Computed values

PBEsol run on Ba3SeTe2 (P-6m2) finished: unit cell volume (6 atoms) = 237.7 Å³, volume per atom = 39.62 Å³
r²SCAN run on ZnGaHfN3 (R3m) finished: unit cell volume (hexagonal axes, Z = 3) = 213.1 Å³
HSE12 run on LiNbIrGa (F-43m) finished: unit cell volume = 226.4 Å³, number of atoms in the cell = 16
EAM (force field) run on TiAg (Pm-3m) finished: volume of the unit cell = 35.75 Å³, number of formula units Z = 1, volume per atom = 17.87 Å³
PBEsol run on Ga3AlP2Sb2 (Cmm2) finished: cell volume = 386.9 Å³, number of formula units Z = 2, volume per atom = 24.18 Å³
r²SCAN run on BiInSn6Te8 (P4/mmm) finished: conventional cell volume = 520.3 Å³, number of atoms in the cell = 16, volume per atom = 32.52 Å³
LDA run on Cu2InGaO4 (P-3m1) finished: unit-cell volume (8 atoms) = 95.41 Å³
PBEsol run on Zr4Nb4BiSb3 (Amm2) finished: conventional cell volume = 501.0 Å³, number of formula units Z = 2, volume per atom = 20.87 Å³
r²SCAN run on LiCaPbInSe4 (Imma) finished: unit cell volume (32 atoms) = 792.0 Å³
r²SCAN run on CsRbSnI6 (F-43m) finished: cell volume V (Z = 4) = 1634 Å³, volume per atom = 45.39 Å³
r²SCAN run on Fe6PdInN2 (Fm-3m) finished: unit-cell volume = 466.0 Å³, number of atoms in the cell = 40, volume per atom = 11.65 Å³
optB86b-vdW run on alpha-magnesium bismuthide (P-3m1) finished: unit cell volume (Z = 1) = 140.1 Å³, volume per atom = 28.01 Å³